Simulation summary

| compound | symmetry | functional | result |
|---|---|---|---|
| AgLuYO2 | I4mm | MACE-MPA-0 (machine-learned potential) | frequency of the highest optical mode at Γ in the computed cell 547.6 cm^-1; ΔH_mix relative to Y2AgO2 (I4/mmm) and Lu2AgO2 (I4/mmm) 3.219 meV per atom |
| NaK2As2 | C2/c | r²SCAN+rVV10 | spontaneous magnetization 0.076 T; DOS spin polarization at E_F -97 % |